First-principles data

r²SCAN with HSE06 band edges run on Sr2CrN3 (P-1), S on N's site, site 2i at 0.13 0.35 0.74 finished: emission bandwidth at 300 K for electron capture by a center of charge +1 = 0.41 eV
r²SCAN+rVV10 run on F-43m AlAs(110) on F-43m BAs(110) finished: ideal work of separation = 1.16 J/m², minimum atom–atom distance between film and substrate = 2.07 angstrom, potential step due to the interface dipole = -0.73 eV
r²SCAN+rVV10 run on Tl2ThSnTe4 (P2/m) finished: Th–Te nearest-neighbor distance = 3.11 angstrom, Sn–Te nearest-neighbor distance = 3.17 angstrom, Tl–Te nearest-neighbor distance = 3.41 angstrom
r²SCAN run on NdTi5Sb (R3m), spin polarisation off finished: heat of formation = -0.11 eV atom⁻¹